HfFeSb (No. 216), partner: sapphire(0001) | a learned potential, on a structure that it relaxed and DFT didn't | work of adhesion Wad with α-Al₂O₃(0001) from a machine-learning potential (structure relaxed with that potential, not DFT): 2.71 J/m²